Computed values

Calculations on Mn4FeCo7Zn8 (P1) with r2SCAN meta-GGA yield a largest atomic moment of 3.67 μB, a magnetisation of 1.31 T, a size of the spin polarisation at Fermi level of 20 % and a lead of parallel spins over the best other order of 21 meV per magnetic atom. Calculations on CrRb₃F₇ (#127) with r2SCAN+U yield a Curie Weiss temperature of -0.48 K. With r2SCAN+U+rVV10, we obtain for MoO(PO4) (P4/n) (remark: without LO-TO splitting) a highest zone-center phonon frequency of 1143 cm-1. With DFT (PBEsol), we obtain for In₄CaSb₂ (#12) a volume of 26 Å³/atom. With r2SCAN+rVV10 with HSE06 band edges, we obtain for Si replacing B (Si_B) in Tl₃BSe₃ (#11) (in the growth limit that most favours this defect) a formation energy with Fermi level at valence band top (charge +1) of 0.69 eV, a formation energy with Fermi level at valence band top (charge 0) of 1.35 eV and a formation energy with Fermi level at valence band top (charge -1) of 2.04 eV. Calculations on ZnNa₂Ge (#63) with r2SCAN meta-GGA yield an elastic constant (C11) of 57.9 GPa, an elastic constant (C12) of 4.8 GPa, an elastic constant (C13) of 7.0 GPa, an elastic constant (C22) of 58.1 GPa, an elastic constant (C23) of 24.0 GPa and an elastic constant (C33) of 52.5 GPa. With r2SCAN+rVV10, we obtain for GaZnAgS₃ (#122) a calculated least direct gap of 1.69 eV. Calculations on R-3c InF3(01-12) on R-3 CaPdF6(01-12) with r2SCAN+rVV10 with HSE06 band edges yield a valence offset (film less substrate) of -0.752 eV and a conduction offset (film less substrate) of 1.25 eV. With mBJ, we obtain for antiperovskite Ba3SnO (Pm-3m) a calculated band gap of 0.0 eV. With r2SCAN+U+rVV10, we obtain for FeCuCl₄ (#112) an electron density of states mass of 5.8 m_e, an effective density of conduction states at 300 K of 3.5e+20 per cm³, a distance to the next conduction band of its spin of 0.00 eV, a hole mass of 20 m_e, a hole density of states mass of 11 m_e and an effective density of valence states at 300 K of 9.3e+20 per cm³. Calculations on BaIn2Ge6As2 (P-3m1) with r2SCAN meta-GGA yield a density of 5.51 g/cm³, an energy above competing phases of 46 meV/atom, a cohesive energy of 3.58 eV/atom and a states at Fermi level of 0.01 per eV per atom. With r2SCAN meta-GGA, we obtain for V3Ni12Al (P-6m2) a resistivity times mean free path along worst axis of 33.4 ×10⁻¹⁶ Ω m² and a spin polarisation of current of 41 %. With r2SCAN + spin-orbit coupling, we obtain for AlInZnTe₂Se₂ (#5) a valence spin splitting of 5 meV, a valence spin splitting coefficient α of 0.45 eV Å, a conduction spin splitting of 0.00 meV and a conduction spin splitting coefficient α of 0.11 eV Å. With r2SCAN meta-GGA, we obtain for cubic perovskite HfSrO₃ a field gradient Vzz (Sr) of 0.00 ×10²¹ V/m², a field gradient Vzz (Hf) of 0.00 ×10²¹ V/m², a field gradient Vzz (O) of -1.51 ×10²¹ V/m², a field gradient's asymmetry (O) of 0.00, a quadrupole coupling size (O) of 0.933 MHz and a highest NQR line (O) of 0.280 MHz. Calculations on Zn replacing Au (Zn_Au) (4-fold site) in AuKH₃ (#139) (site fraction 1/8) with DFT-LDA yield a calculated gap between filled and empty levels of 0.000 eV. With r2SCAN+rVV10, we obtain for Y8SnGe3Te4 (R-3m) an interband ε2 (0.5 eV) of 11, an interband ε2 (0.75 eV) of 10, an interband ε2 (1 eV) of 13, an interband ε2 (1.25 eV) of 14, an interband ε2 (1.5 eV) of 14 and an interband ε2 (2 eV) of 11. With the Boltzmann equation for a metal (r2SCAN, scaled by Ziman's formula, with PBEsol's spin-orbit correction), we obtain for CuSbTe (Pmn21) a phonon-limited resistivity at 77 K by Ziman's formula in r2SCAN, with any correction for spin-orbit coupling of 7.94 μΩ cm. Calculations on IrTh₂I₂ (#12) with r2SCAN+rVV10 yield a colour CIELAB (L*) of 58, a colour CIELAB (a*) of 3, a colour CIELAB (b*) of -7 and a colour CIELAB (C*) of 8. With r2SCAN+U, we obtain for BiMn2O2(PO4) (Pnma) a net magnetic moment of 0.0 μB/atom. Calculations on CuRh₄Ti₅ (#123) with r2SCAN meta-GGA yield a states at the Fermi level per eV per atom of its element (Ti 3d) of 1.15, a states at the Fermi level per eV per atom of its element (Rh 4d) of 0.76 and a states at the Fermi level per eV per atom of its element (Cu 3d) of 0.092. With r2SCAN+U, we obtain for SrVF4 (C2/c) a mean Bader charge (Sr) of 1.73 e, a mean Bader charge (V) of 1.62 e and a mean Bader charge (F) of -0.84 e. With r2SCAN meta-GGA, we obtain for Cu(331) surface (#225) a work function of 4.5 eV. Measurements on Cu (Fm-3m) find a work function of 4.48 eV (clean surface). Calculations on LaCu2ScO2Se2 (P4mm) with r2SCAN meta-GGA yield a mean Bader basin volume (La) of 18.5 Å³, a mean Bader basin volume (Cu) of 13.2 Å³, a mean Bader basin volume (Sc) of 10.3 Å³, a mean Bader basin volume (O) of 12.6 Å³ and a mean Bader basin volume (Se) of 25.9 Å³. With DFT-LDA, we obtain for Mg3HgS4 (P-43m) a lowest optical phonon at the zone centre (negative if imaginary) of 55.38 cm⁻¹.